Computed values

When ReMnB2 (space group No. 38) is calculated with r²SCAN, from the Fermi surface, the average Drude plasma frequency is 3.90 eV.

We ran r²SCAN+rVV10 on Rb2PbUS4 (space group No. 10) and found that its E above hull is 0.0 meV/atom, its cohesive energy Ec is 4.35 eV atom⁻¹, its crystal density is 5.34 g cm⁻³ and its ΔHf (incl. SOC) is -1.433 eV atom⁻¹.

We ran PBEsol on ScZr7 (space group No. 71) and found that its bulk modulus is 89 GPa.

When GdTaO4 (space group No. 36) is calculated with r2SCAN, the C11 is 382 GPa, the C12 is 62.6 GPa, the C13 is 113 GPa, the C22 is 121 GPa, the C23 is 59.5 GPa and the C33 is 239 GPa.

We ran r2SCAN on AcMg2In2 (space group No. 139) and found that its In–In nearest-neighbor distance is 2.83 Å, its shortest Mg–In bond length is 2.92 Å and its shortest Ac–In bond length is 3.63 Å.

When Ru5PtAl6 (space group No. 71) is calculated with r2SCAN, the Ru 4d PDOS per atom integrated over occupied states is 7.6, the centroid of the occupied Ru 4d PDOS (EF = 0) is -2.08 eV, the Pt 5d PDOS per atom integrated over occupied states is 9.0, the centroid of the occupied Pt 5d PDOS (EF = 0) is -4.12 eV, the Al 3p PDOS per atom integrated over occupied states is 2.0 and the centroid of the occupied Al 3p PDOS (EF = 0) is -3.87 eV.

When CaAg2Zn2 (space group No. 139) is calculated with r2SCAN, the electronic DOS in a window of about ±0.2 eV centered on the Fermi energy is 0.412 states/eV per atom.

We ran HLE17 on the (110) surface of CoPt2Cu (space group P4/mmm) (3.8 Å film) and found that its computed band gap is 0.0 eV.